First-principles data

formula & symmetry & system & functional & remark & result \\
\hline
cubic Ta$_4$C$_3$N & Pm$\bar{3}$m & interstitial H atom (H$_{\mathrm{i}}$) & DFT-PBEsol & - & binding energy of one added H atom -2.06 eV; volume that one added H atom takes up 3.5 Å³; change of the cell's net moment with one H atom added 0.00 μB \\
HoCo2P2 & I4/mmm, tetragonal & point defect H_i & DFT-r2SCAN & 4f moments left out & binding energy of one added H atom -0.93 eV; volume that one added H atom takes up 3.4 Å³; change of the cell's net moment with one H atom added 0.02 μB \\
tetragonal LaCo$_9$Si$_4$ & I4/mcm & interstitial H atom (H$_{\mathrm{i}}$) & DFT-r2SCAN & - & binding energy of one added H atom 0.20 eV; volume that one added H atom takes up 2.8 Å³; change of the cell's net moment with one H atom added 0.66 μB; net moment lost on adding one H atom -0.66 μB \\